Calculated properties

With MACE-MPA-0 (machine-learned potential), we obtain for Cd7S5Se2 (space group C2/m) a bulk modulus of 65 GPa.

With r2SCAN, we obtain for ZrPdZn2 (space group F-43m) a bulk modulus of 135 GPa.